First-principles data

When Zr2VTe6 (C2/m) is calculated with MACE-MPA-0 (machine-learned potential) (remark: doubtful: it includes the strain energy of another functional's geometry), the heat of formation is -0.7 eV atom⁻¹.
We ran r²SCAN+rVV10 on InMgTlCl₆ (P-31c) and found that its heat of formation is -1.7 eV atom⁻¹.
We ran r2SCAN on TlAc(SeO4)2 (C2/m) and found that its heat of formation is -1.5 eV atom⁻¹.
When AlRbS₂ (Ama2) is calculated with PET-OMat-S+D3(BJ) (machine-learned potential), the heat of formation is -1.4 eV atom⁻¹.
We ran PET-MAD-S 1.6 (machine-learned potential) on SnNb₄Ca₄Ge₃ (Amm2) and found that its heat of formation is -0.5 eV atom⁻¹.
We ran r2SCAN on MoScC₂ (P6₃/mmc) and found that its heat of formation is -0.5 eV atom⁻¹.
We ran r²SCAN+rVV10 on AlCaC₂ (P-1) and found that its heat of formation is -0.2 eV atom⁻¹.
We ran r²SCAN+rVV10 on Bi₂InLiRb₂ (Ibam) and found that its heat of formation is -0.5 eV atom⁻¹.